Compound  Space group  Case  Method  Depth of the valence band maximum below the vacuum level from DD-RSH-CAM [eV]  Surface EA (DD-RSH-CAM) [eV]
monoclinic SrBa₃N₂F₂ (010)  No. 8  atoms: as cut  DD-RSH-CAM, as a correction to r2SCAN  3.97  1.01